Simulation summary

crystal	space group	system	method	remark	work function [eV]
Fe₉Si(0001)	R-3m	-	r²SCAN	-	4.56
ScPdAg	Cmcm	(001) surface, 10.7 Å film	PBEsol	-	3.99
ZnAu₃Mg₂(100)	P4/mmm	terminated by a half-occupied layer of Mg₂Zn, with 3 Au beneath	r²SCAN	-	3.59
Ga₂Ta(131)	Cmcm	-	r²SCAN	-	4.40
TaSn2	I4/mcm	(101) surface, 6.5 Å film	optB88-vdW	doubtful: the cells may differ in a second way, such as a distortion that only some of them made, so their differences needn't come from the stated change	4.42
RuU₂C₂(001)	I4/mmm	6.2 Å slab	LDA	-	3.46
MoW₃(100)	P4/nmm	4.7 Å slab	r²SCAN	-	3.93
HfGeS(001)	P4/nmm	-	r²SCAN	-	4.55
L21 InAg₂Gd(110)	-	InAg2Gd-terminated, with InAg2Gd beneath	r²SCAN	-	3.75
Ni2Ga2Ge	P-3m1	(11-20) surface, no spin	r²SCAN	-	4.71
wurtzite indium bismuthide(0001)	-	In-terminated, with Bi beneath	r2SCAN+rVV10	-	4.41
Sn₂Ni₂Sr(100)	P4/nmm	Sn2Ni2Sr-terminated, with Sn2Ni2Sr beneath	r²SCAN	-	3.85
TaSc₂Ba₃O₉(0001)	P-3m1	Ba-terminated, with 3 O beneath	r²SCAN	-	5.40
SnAuY(10-12)	P6₃mc	Sn-terminated, with Y₂Au beneath	r²SCAN	-	4.10
HfBaAs₂(11-20)	R-3m	10.0 Å slab	r²SCAN	-	3.33
Al₂Au₂Sr(112)	I4/mmm	-	r²SCAN	-	3.63
AlIr₃Y₂(10-11)	R-3m	terminated by a half-occupied layer of Y, with Ir beneath	r²SCAN	-	3.69
Ir₂NiF₉(10-10)	P321	NiF-terminated, with F beneath	r²SCAN	-	7.29
Cu₄Li(001)	I4/m	-	r²SCAN	-	3.97
La3Sn	Pm-3m	(211) surface	r²SCAN	-	2.86
Co₃Mn₄(11-20)	R-3	terminated by a half-occupied layer of Mn, with MnCo beneath	r²SCAN	-	3.90
La₃CBi(001)	Pnma	La-terminated, with Bi beneath	r2SCAN+rVV10	-	2.68
TiTa₃C₄(11-20)	R-3m	6.2 Å slab	PBEsol	-	4.27
Zr₃Si₂(211)	P4/mbm	-	r²SCAN	-	3.69
SnPdY(11-21)	P-62m	terminated by 2 Pd, with 2 Y beneath	r²SCAN	-	3.57
BiMoTi₄(010)	C2/m	5.1 Å slab	r²SCAN	-	3.49
DyNi2Ge2	I4/mmm	(103) surface, ending in Ni over Ge	r²SCAN	-	4.24
antiperovskite Sr3PbO	Pm-3m	(210) surface	r²SCAN	-	2.67
Re₅Ta₄Hf(111)	P4/mmm	-	r²SCAN	-	4.49
Bi₃Pd₅Ba(001)	Cmcm	-	r²SCAN	-	2.85
AlGaSr(0001)	P-6m2	terminated by a half-occupied layer of Sr, with GaAl beneath	r²SCAN	-	1.68
PtAgTeO₆(001)	C2/c	Ag-terminated, with 3 O beneath	r²SCAN	-	4.92